First-principles data

We ran LAK on rutile molybdenum dioxide and found that its cell volume V (6 atoms) is 70.70 Å³.
We ran HSE12 on SnGe3 (space group R-3m) and found that its cell volume V (hexagonal axes) is 615.8 Å³, its number of formula units Z is 6 and its volume per atom is 25.66 Å³.
We ran PET-OMat-S (machine-learned potential) on tetragonal Cu2YGeP (space group No. 107) and found that its cell volume V is 161.1 Å³ and its number of formula units Z is 2.
When ZnGe(BO3)2 (space group R-3) is calculated with DFT (r2SCAN), the cell volume V (hexagonal axes, 30 atoms) is 262.2 Å³.
We ran DFT-PBEsol on trigonal Hg2CdCa3 (space group No. 164) and found that its cell volume V is 156.5 Å³ and its number of atoms in the cell is 6.
We ran DFT (r2SCAN) on tetragonal Pd9TaZr2 (space group No. 123) and found that its cell volume V (Z = 1) is 189.0 Å³.
We ran r²SCAN+rVV10 on monoclinic TlCaI3 (space group No. 11) and found that its cell volume V (Z = 2) is 408.9 Å³ and its volume per atom is 40.89 Å³.
We ran r²SCAN0 on KNa3Cl4 (space group Pm-3m) and found that its cell volume V (8 atoms) is 197.8 Å³.
We ran DFT-PBE on monoclinic Pd2Ni2GeSi3 (space group No. 6) and found that its cell volume V is 112.8 Å³, its number of atoms in the cell is 8 and its volume per atom is 14.10 Å³.
When tetragonal Pt9FeW2 (space group No. 123) is calculated with BEEF-vdW, the cell volume V is 187.7 Å³ and the number of formula units Z is 1.
We ran DFT (r2SCAN) on SrTiO2(TeO3) (space group P21/c) and found that its cell volume V (Z = 4) is 440.6 Å³.
When cubic PbCoNb (space group No. 216) is calculated with DFT (LDA), the cell volume V is 210.5 Å³ and the number of formula units Z is 4.
We ran DFT-PBEsol on MgLa2GeO6 (space group C2/m) and found that its cell volume V is 232.6 Å³, its number of formula units Z is 2 and its volume per atom is 11.63 Å³.
We ran DFT (r2SCAN) on tetragonal GaYNd6 (space group No. 123) and found that its cell volume V is 265.1 Å³, its number of formula units Z is 1 and its volume per atom is 33.14 Å³.
When W3Mo4 (space group Fmm2) is calculated with EAM (force field), the cell volume V (Z = 4) is 441.8 Å³.
We ran DFT (LDA) on rhombohedral InSc2Se (space group No. 160) and found that its cell volume V (hexagonal axes, 12 atoms) is 254.0 Å³.
We ran PET-OMat-S (machine-learned potential) on monoclinic In8Rh4Ru2SrBa (space group No. 10) and found that its cell volume V is 359.5 Å³ and its number of formula units Z is 1.
We ran DFT (r2SCAN) on orthorhombic BiAuCs2 (space group No. 63) and found that its cell volume V is 715.1 Å³ and its number of formula units Z is 4.
When hexagonal RhSrO3 (space group No. 194) is calculated with MACE-MPA-0 (machine-learned potential), the cell volume V is 139.0 Å³, the number of formula units Z is 2 and the volume per atom is 13.90 Å³.
When LiMg2Zr4Cu (space group P4/mmm) is calculated with DFT (r2SCAN), the cell volume V is 167.2 Å³ and the number of atoms in the cell is 8.
When trigonal TcTi2Mn3O9 (space group No. 158) is calculated with r²SCAN+U, the cell volume V is 325.2 Å³ and the number of atoms in the cell is 30.
When trigonal In2Au2Pd (space group No. 164) is calculated with PET-OMat-S (machine-learned potential), the cell volume V (5 atoms) is 106.3 Å³.
When hexagonal close-packed technetium is calculated with DFT-PBEsol, the cell volume V (2 atoms) is 27.97 Å³.
We ran DFT-PBEsol on monoclinic NaHCl2 (space group No. 12) and found that its cell volume V is 183.6 Å³ and its number of formula units Z is 2.